Hf3NbPt4Ge4 [Pm] was studied in DFT (PBEsol), where its cell volume equals 196.2 Å³ and its number of formula units Z equals 1.
rhenium carbide (Re$_{2}$C) [P6$_{3}$/mmc] was studied in DFT (PBE), where its cell volume equals 70.20 Å³, its number of formula units Z equals 2 and its volume per atom equals 11.70 Å³.
Within r2SCAN+U, AgMnF3 [Pmn21] is found to have a unit-cell volume (10 atoms) of 141.1 Å³.
Within PBE0-1/3, ordered Zn$_{0.6}$Cd$_{0.4}$S$_{0.4}$Te$_{0.6}$ [Cm] is found to have a volume of the conventional unit cell (20 atoms) of 542.3 Å³.